## La12O24Sn2SrTc (P-1, #2)
DFT-r2SCAN results
remark: the magnetic order is undecided
net magnetic moment: 3.00 μB per formula unit

## MgSe4V2 (P2_1/m, #11)
r2SCAN+rVV10 results
magnetic moment: 4.00 μB per formula unit